With r2SCAN meta-GGA, we obtain for Ag2CaZn10 (Fmmm, #69) an absorption of a small sphere in water (400 to 700 nm) of 13 μm²/μm³ and an absorption of a small sphere in water (700 to 1350 nm) of 2.2 μm²/μm³.